Simulation summary

Within r2SCAN with HSE06 band edges, a substitutional nitrogen impurity at the oxygen site in alpha-O3SiSr (8f site at (0.11, 0.31, 0.75), most favorable growth conditions for the defect) (remark: further charges may be stable) is found to have a formation energy with Fermi level in mid gap of 1.43 eV.

A substitutional nitrogen impurity at the oxygen site in monoclinic LaO8RbW2 [C2/m, #12] (Wyckoff position 4i (0.49, 0, 0.65), at the chemical potential limit that most favours the defect) was studied in r2SCAN with HSE06 band edges (remark: further charges may be stable), where its formation energy with Fermi level in mid gap equals 2.12 eV.

Se on Cd's site in MgCd4Se5 [I-4] (in the growth that favours it most) was studied in r2SCAN+rVV10 with HSE06 band edges, where its formation energy with Fermi level in mid gap equals 1.67 eV.

Within r2SCAN with HSE06 band edges, N on As's site in Ti2Rh2SbAs [Pm] (site 1a at 0.25 0 0.24, in the growth that favours it most) is found to have a formation energy with Fermi level in mid gap of 5.39 eV.

Within r2SCAN with HSE06 band edges, a substitutional magnesium impurity at the gallium site in cubic AlGa7P8 [F-43m, #216] (24g site at (0.0, 0.25, 0.25), under growth conditions most favorable to the defect) is found to have a formation energy with Fermi level in mid gap of 0.43 eV.

Within r2SCAN with HSE06 band edges, a strontium-on-rhodium antisite in monoclinic O6RhSbSr2 [P2_1/c, #14] (under the most favorable growth conditions for the defect) (remark: further charges may be stable) is found to have a formation energy with Fermi level in mid gap of 1.51 eV.

Within r2SCAN with HSE06 band edges, a substitutional zirconium impurity at the yttrium site in cubic O3Y2 [Ia-3, #206] (8a position (0, 0, 0), optimal growth conditions for forming this defect) (remark: further charges may be stable) is found to have a formation energy with Fermi level in mid gap of -1.36 eV.

A vacancy on the fluorine sublattice in tetragonal F6GeLi2 [P4_2/mnm, #136] (Wyckoff position 4f (0.28, 0.28, 0), growth conditions most favorable for the defect) was studied in r2SCAN with HSE06 band edges, where its formation energy with Fermi level in mid gap equals 0.65 eV.

Within r2SCAN with HSE06 band edges, a substitutional nitrogen impurity at the sulfur site in chalcopyrite AgInS2 (under the most favorable growth conditions for the defect) is found to have a formation energy with Fermi level in mid gap of 3.52 eV.

A substitutional magnesium impurity at the lanthanum site in rhombohedral AsLaSeSr [R3m, #160] (under the most favorable growth conditions for the defect) was studied in r2SCAN+rVV10 with HSE06 band edges, where its formation energy with Fermi level in mid gap equals 1.10 eV.

A substitutional aluminum impurity at the zirconium site in monoclinic Se8Sn2Zr3 [C2/m, #12] (2a position (0, 0, 0), optimal growth conditions for forming this defect) was studied in r2SCAN+rVV10 with HSE06 band edges, where its formation energy with Fermi level in mid gap equals 0.16 eV.

Within r2SCAN+rVV10 with HSE06 band edges, a vacancy on the germanium sublattice in orthorhombic GeHg2O4 [Fddd, #70] (chemical potential limit: equilibrium with host decomposition phases) (remark: further charges may be stable) is found to have a formation energy with Fermi level in mid gap of 4.57 eV.

A substitutional silicon impurity at the aluminum site in trigonal AlGaN2 [P3m1, #156] (under the most favorable growth conditions for the defect) was studied in r2SCAN with HSE06 band edges, where its formation energy with Fermi level in mid gap equals -0.17 eV.

A substitutional niobium impurity at the tungsten site in hexagonal S2Se4W3 [P-6m2, #187] (1a position (0, 0, 0), optimal growth conditions for forming this defect) was studied in r2SCAN+rVV10 with HSE06 band edges (remark: further charges may be stable; The perfect crystal gains by a distortion that a defect or a carrier set off in another calculation, so it is probably unstable at 0 K, and these numbers are for the undistorted form), where its formation energy with Fermi level in mid gap equals -0.39 eV.

Cr on Zn's site in Cu2ZnGeSe2S2 [Pmn21] (in the growth that favours it most) was studied in r2SCAN with HSE06 band edges (remark: further charges may be stable), where its formation energy with Fermi level in mid gap equals 1.17 eV.

A vacancy on the sulfur sublattice in hexagonal GaS [P-6m2, #187] (2g site at (0, 0, 0.35), under growth conditions most favorable to the defect) was studied in r2SCAN+rVV10 with HSE06 band edges, where its formation energy with Fermi level in mid gap equals 1.59 eV.